Computed values

Within r2SCAN meta-GGA, La4CoBiSb in Amm2 is found to have a distance from La to its farthest first-shell neighbor of 2.960 Å.